Calculated properties

When AgInVF6 (F-43m) is calculated with DFT (PBEsol) (remark: another spin order may be lower), the magnetic moment is 1.00 μB per formula unit.